Formula, Space group, Case, Theory, Remark, Surface electron affinity (EA) [eV]
O6RuSr4(10-11) slab, #167, "Sr termination above O, from the bulk band edges", r²SCAN, -, 2.18
perovskite BaHfS3(001) slab, -, 10.4 Å film, r²SCAN, "doubtful: the cells may differ in a second way, such as a distortion that only some of them made, so their differences needn't come from the stated change", 4.60
As4S3Se2(11-1) slab, #15, "Se termination above As, from the bulk band edges", r2SCAN+rVV10, -, 4.42
Pb2SnSe3, Cmmm, "(010) surface, 9.1 Å film", r2SCAN+rVV10, -, 3.81
orthorhombic BiO4Ta(100) slab, -, "2 O termination above TaO2, from the bulk band edges", HSE, -, 2.63
CaSr5Te6(010) slab, #12, "Sr2Te2 termination above SrCaTe2, from the bulk band edges", HSE, -, 2.43
BiGeTe3, #162, "isolated sheet, 2 layers", HSE06+D3(BJ), -, 4.16
ferroelectric Al2BaO4(10-11) slab, -, "O termination above 2 O, from the bulk band edges", r²SCAN, -, 1.40
O8Sn3Ti(011) slab, #71, "2 O termination above 2 Sn, from the bulk band edges", r²SCAN, -, 5.88
HfO4Zr(211) slab, #109, "O termination above Zr, O, O and Zr, from the bulk band edges", HSE, -, 2.10
CdCu2S3SiTe(110) slab, #8, "a half-occupied layer of Cd termination above Te, from the bulk band edges", r²SCAN, -, 3.57
Ga4SSe3, #12, "isolated sheet, 1 layer", r2SCAN-L, doubtful, 3.55
CoCr4O8Zn(100) slab, #216, "a half-occupied layer of Co termination above Cr2O2, from the bulk band edges", HSE, -, 1.62
BaF4Ni(110) slab, #36, "F termination above Ni, from the bulk band edges", r2SCAN+U, -, 2.11
Cu4S3Sr(100) slab, #63, "Cu4S3Sr termination above Cu4S3Sr, from the bulk band edges", r²SCAN, -, 4.01
GaInTe3(010) slab, #9, 12.8 Å film, SCAN+rVV10, -, 4.30
CdO(0001) slab, #194, 4.7 Å film, r2SCAN+rVV10, -, 4.63
Mg3O4Zn(210) slab, #215, "Zn (out of MgZn) termination above a half-occupied layer of O, a half-occupied layer of Mg and 2 O, from the bulk band edges", r²SCAN, -, 2.47
Mg2NiO8Ta2(100) slab, #15, "Mg termination above O, from the bulk band edges", r2SCAN+U, -, 2.02
Ba3In4O9, R32, "(01-12) surface, ending in O over Ba, from the bulk band edges", HSE, -, 2.09
BaBi2F8(110) slab, #12, "F termination above BiF, from the bulk band edges", HSE, -, 1.87
O3ScV(10-11) slab, #148, 8.5 Å film, HSE, -, 1.91
BS4SrY(110) slab, #11, "B termination above a half-occupied layer of S and 2 S, from the bulk band edges", HSE, -, 3.58
BaCu2Se2(001) slab, #62, 10.6 Å film, r²SCAN, -, 2.02
KLi3O4Pb(114) slab, #2, "KLi3O4Pb termination above KLi3O4Pb, from the bulk band edges", r²SCAN, -, 3.42
Ag2B2SSe3(001) slab, #5, "Se termination above B, from the bulk band edges", r²SCAN, -, 3.65
anhydrite (CaO4S), #63, "(010) slab, 2 O termination above CaS, from the bulk band edges", HSE, -, 0.45
BNaO5U(010) slab, #57, "O termination above U, from the bulk band edges", r²SCAN, -, 4.71
Cl18Nb6Tl2V(10-11) slab, #148, "Cl termination above 2 Cl, from the bulk band edges", r2SCAN+U, -, 4.05
AgSbS2, P4mm, "(100) surface, 5.5 Å film", rMS-RPBEl, doubtful, 4.03
BiO4Zr(01-1) slab, #2, "O termination above O and O, from the bulk band edges", r²SCAN, -, 4.69
CdMgS2(11-20) slab, #160, 8.1 Å film, HSE, -, 3.49